First-principles data

Calculations on MnFeO₄ (I4̄, no. 82) with r2SCAN+U yield a unit-cell volume of 207.8 Å³, a number of atoms in the cell of 12 and a volume per atom of 17.32 Å³.
With MACE-MPA-0+D3(BJ) (machine-learned potential), we obtain for YP₅ (P2₁/m, no. 11) a unit-cell volume of 236.3 Å³ and a number of atoms in the cell of 12.
With r²SCAN, we obtain for FeNiSn (F4̄3m, no. 216) a unit-cell volume of 198.0 Å³ and a number of atoms in the cell of 12.
With GGA-PBE, we obtain for NiCu₄Al₂ (R3m, no. 160) a unit-cell volume (hexagonal axes, Z = 3) of 267.6 Å³ and a volume per atom of 12.74 Å³.
With LDA, we obtain for PdAg₃N (Pm3̄m, no. 221) a unit-cell volume of 71.47 Å³ and a number of formula units Z of 1.
Calculations on BaCu₂Al (R3̄m, no. 166) with PET-MAD-S 1.6 (machine-learned potential) yield a unit-cell volume (hexagonal axes, Z = 3) of 277.3 Å³.
Calculations on ZrTa₂C₃ (P3̄m1, no. 164) with PET-OMAD-S (machine-learned potential) yield a unit-cell volume (Z = 1) of 68.66 Å³.
With HISS, we obtain for Pd₃Se₄ (C2/m, no. 12) a unit-cell volume (Z = 2) of 273.2 Å³.
With r²SCAN, we obtain for PtPd6Ag2 (C2/m) a unit-cell volume of 278.5 Å³ and a number of atoms in the cell of 18.
With GGA-PBE, we obtain for ferroelectric LiNbO3 (R3c) a unit-cell volume (hexagonal axes) of 326.2 Å³, a number of atoms in the cell of 30 and a volume per atom of 10.87 Å³.
With GGA-PBEsol, we obtain for SrPb₂SnTe₄ (P4/mmm, no. 123) a unit-cell volume (8 atoms) of 269.8 Å³.
Calculations on Mg3BeN2O (P4/mmm) with GGA-PBEsol yield a unit-cell volume (Z = 1) of 71.52 Å³ and a volume per atom of 10.22 Å³.
Calculations on Zn2Sn2Sb3P (C2) with r2SCAN+rVV10 yield a unit-cell volume of 457.9 Å³ and a number of atoms in the cell of 16.
With GGA-PBEsol, we obtain for TiBiRu2O6 (R3) a unit-cell volume (hexagonal axes, 30 atoms) of 345.4 Å³.
Calculations on LiMgCd2BeInS6 (P2/m) with r2SCAN+rVV10 yield a unit-cell volume of 531.4 Å³ and a number of atoms in the cell of 24.
Calculations on InGaAlSb₃ (Imm2, no. 44) with GGA-PBEsol yield a unit-cell volume of 369.1 Å³ and a number of atoms in the cell of 12.
With r²SCAN, we obtain for CuPdO₂ (Pmmm, no. 47) a unit-cell volume (4 atoms) of 46.68 Å³.
Calculations on La₄Nb₄W₅O₂₇ (P4/mmm, no. 123) with r²SCAN yield a unit-cell volume of 547.2 Å³ and a number of atoms in the cell of 40.
With r²SCAN, we obtain for MoAlSi (P3₂12, no. 153) a unit-cell volume (9 atoms) of 127.4 Å³ and a volume per atom of 14.15 Å³.
With SCAN, we obtain for NaCuCdTe2 (P-4m2) a unit-cell volume (Z = 1) of 140.4 Å³.
Calculations on face-centered cubic Tc with GGA-PBEsol yield a unit-cell volume of 56.30 Å³, a number of atoms in the cell of 4 and a volume per atom of 14.08 Å³.
With SevenNet-l3i5 (machine-learned potential), we obtain for beta-TaNO (P21/c) a unit-cell volume (Z = 4) of 130.9 Å³ and a volume per atom of 10.91 Å³.
Calculations on CoNi₂Sn₆ (Immm, no. 71) with PET-OMat-S (machine-learned potential) yield a unit-cell volume (Z = 2) of 365.7 Å³.
With r²SCAN, we obtain for Sc₄Ni₂CuZn (R3̄m, no. 166) a unit-cell volume (hexagonal axes, 24 atoms) of 398.2 Å³.